HfSiO (space group P4/nmm), (101) surface | r²SCAN (remark: on (101), N next to Hf, H to Si) | final-state energy for NH3 dissociation onto adjacent sites (r2SCAN) -0.83 eV
film of P63mc InN(11-20) on Fd-3m ZnGa2O4(100) | r2SCAN+rVV10 | minimum distance across the interface d_min 1.90 Å | interface dipole Δ -1.54 eV
marcasite-type RuTe2, temperature: 300 | r²SCAN | r2SCAN Boltzmann-transport lattice thermal conductivity κl along the best-conducting direction at 300 K 26.45 W/mK | lattice contribution to the thermal conductivity at 300 K (directional average, single isotope per element, r2SCAN + BTE) 26.90 W/mK | four-phonon contribution to the total scattering rate of heat-carrying phonons at 300 K (BTE, r2SCAN) 4.2 % | phonon mean free path at 50% cumulative lattice thermal conductivity at 300 K (BTE, r2SCAN) 72.6 nm | lattice thermal conductivity κa at 300 K from r2SCAN BTE calculations 22.56 W/mK | b-axis lattice thermal conductivity at 300 K from the Boltzmann transport equation with r2SCAN 21.11 W/mK
SrGe2O5 (space group P-1) | r²SCAN | high-frequency relative permittivity 3.59 | ionic dielectric constant 8.25 | index of refraction (n) 1.89 | birefringence δ 0.054 | sub-bandgap reflectance 0.095 | αe 10.6 Å³ per formula unit
C13H17NO3 (space group P-1) | r2SCAN+rVV10 | ΔEf -0.24 eV/atom
K2ZnCl2F2 (space group I4/mmm) | r²SCAN | CBM effective mass 0.51 m0
ordered Sn0.25Ge0.25Si0.5 (space group I-42d), p-type carriers | HSE06 with spin–orbit coupling | S (300 K, doping 1e+18 cm⁻³) 411 uV/K | S (300 K, doping 1e+19 cm⁻³) 224 uV/K | S (300 K, doping 1e+20 cm⁻³) 91 uV/K | S (300 K, doping 1e+21 cm⁻³) 32 uV/K
wolframite-type ScNbO4 (space group P2/c), F incorporated on the O sublattice (FO), on the 4g position, fractional coordinates 0.28, 0.39, 0.06 | HSE | ZPL position for hole capture by a center of charge 0 4.34 eV | reorganisation energy λ for hole capture by a centre of charge 0 1.08 eV | mean phonon energy ħω for hole capture at q = 0 83 meV | Huang–Rhys factor (lower bound) for hole capture in the 0 charge state 12.9 | classical barrier for nonradiative hole capture in charge state 0 2.47 eV | emission peak energy for radiative hole capture in charge state 0 3.26 eV